Simulation summary

Task: estimate the r2SCAN+U result for monoclinic Zn2NpO10P2 (C2/m).
Answer: distance to the convex hull 0.0 meV atom⁻¹ and density ρ 5.14 g/cm3

Task: estimate the r2SCAN meta-GGA result for Rb7NaSi8 (Pa-3).
Answer: distance to the convex hull 0.0 meV atom⁻¹, cohesive energy 2.86 eV atom⁻¹ and density ρ 2.51 g/cm3

Q: What does r2SCAN+U give for trigonal Mn2NiTl3F9 (P-3m1)?
A: The distance to the convex hull is 0.0 meV atom⁻¹, the density ρ is 7.18 g/cm3 and the ΔHf (incl. SOC) is -2.411 eV atom⁻¹.

Experiment gives Al2O3 (phase not stated) a cohesive energy of 3076 kJ/mol (298 K, standard enthalpy of atomisation) and a density of 3.99 g/cm³ (298 K).
Task: estimate the r2SCAN meta-GGA result for monoclinic alumina (Al2O3) (C2/c).
Answer: distance to the convex hull 44 meV atom⁻¹, cohesive energy 6.41 eV atom⁻¹ and density ρ 3.68 g/cm3

Task: estimate the r2SCAN+rVV10 result for Cs2Co2PdSe4 (Fmmm).
Answer: distance to the convex hull 59 meV atom⁻¹, cohesive energy 3.70 eV atom⁻¹ and density ρ 5.54 g/cm3

Task: estimate the r2SCAN meta-GGA result for rhombohedral CaAgTiP3O12 (R3c).
Answer: distance to the convex hull 100 meV atom⁻¹, cohesive energy 5.34 eV atom⁻¹ and density ρ 3.36 g/cm3

Task: estimate the r2SCAN+rVV10 result for tetragonal MgPb2Cl6 (P4_2/mnm).
Answer: distance to the convex hull 76 meV atom⁻¹, cohesive energy 3.41 eV atom⁻¹, density ρ 4.18 g/cm3 and ΔHf (incl. SOC) -1.572 eV atom⁻¹

Task: estimate the r2SCAN meta-GGA result for monoclinic BiY2H3 (C2/m).
Answer: distance to the convex hull 28 meV atom⁻¹, cohesive energy 3.75 eV atom⁻¹, density ρ 6.71 g/cm3 and ΔHf (incl. SOC) -0.814 eV atom⁻¹

Task: estimate the r2SCAN+rVV10 result for monoclinic C4H5N3O4S (P2_1/c).
Answer: distance to the convex hull 189 meV atom⁻¹, cohesive energy 4.71 eV atom⁻¹ and density ρ 1.90 g/cm3

Task: estimate the r2SCAN+rVV10 result for triclinic C6H12MnN8O4 (P-1).
Answer: distance to the convex hull 356 meV atom⁻¹, cohesive energy 4.34 eV atom⁻¹ and density ρ 1.77 g/cm3

Q: What does r2SCAN+rVV10 give for monoclinic C6H4Ag2AsNO6 (P2_1)?
A: The distance to the convex hull is 433 meV atom⁻¹, the cohesive energy is 4.68 eV atom⁻¹ and the density ρ is 3.36 g/cm3.

Q: What does r2SCAN meta-GGA give for rhombohedral titanium(IV) sulfate (Ti(SO4)2) (R3)?
A: The distance to the convex hull is 13 meV atom⁻¹, the cohesive energy is 4.89 eV atom⁻¹ and the density ρ is 2.69 g/cm3.